DFT results

HISS predicts that CoFe₈ in I4/mmm has a D(E) averaged from about 0.2 eV below to about 0.2 eV above E_F of 0.446 states/eV per atom.
r2SCAN+rVV10 gives V4AlMo3 in Fmmm a D(E) averaged from about 0.2 eV below to about 0.2 eV above E_F of 0.689 states/eV per atom.
PBEsol predicts that YTiB₄ in P6/mmm (in the YZrB₄ lattice) has a D(E) averaged from about 0.2 eV below to about 0.2 eV above E_F of 0.280 states/eV per atom, a free-carrier plasma energy averaged over all directions of 5.038 eV, a Drude ħω_p (ab-plane component) of 5.303 eV, a bare c-axis plasma frequency ω_p,c of 4.462 eV, an orientationally averaged ρλ figure of merit of 12.18 10⁻¹⁶ Ω m² and a basal-plane resistivity scaling figure of merit (ρ_0λ) of 11.04 10⁻¹⁶ Ω m².
vdW-DF-C09 gives La₅TlSe₄ in I4/m a D(E) averaged from about 0.2 eV below to about 0.2 eV above E_F of 0.496 states/eV per atom.
PBEsol gives elemental selenium in Pm3̄m a D(E) averaged from about 0.2 eV below to about 0.2 eV above E_F of 0.484 states/eV per atom and a mean Fermi velocity ⟨v_F⟩ of 16.23 10⁵ m/s.
PBEsol predicts that ZrWSe₂Te₂ in P6̄m2 has a D(E) averaged from about 0.2 eV below to about 0.2 eV above E_F of 0.696 states/eV per atom.
PBEsol predicts that the Hf₂RuZn(110) surface in P4/mmm (6.8 Å thick layer) (remark: doubtful) has a D(E) averaged from about 0.2 eV below to about 0.2 eV above E_F of 0.720 states/eV per atom.
MS2 gives Cr₂TaMoC₄ in Pmm2 (uniaxial ε_[010] = +1.5%, ε_⊥ = 0) a D(E) averaged from about 0.2 eV below to about 0.2 eV above E_F of 0.485 states/eV per atom.